Q: What does r2SCAN with spin–orbit coupling give for Ag2BeSiTe4 [I-4]?
A: The undoped Seebeck coefficient (600 K) is -82 μV/K and the undoped Seebeck coefficient (900 K) is -6 μV/K.

Task: estimate the r2SCAN with HSE06 band edges result for a N interstitial (N_i) in Al3O3N [R-3m] (remark: further charges may be stable).
Answer: transition level above valence band (0/-1) 3.34 eV, transition level below conduction band (0/-1) 2.52 eV, transition level above valence band (-1/-3) 3.51 eV and transition level below conduction band (-1/-3) 2.35 eV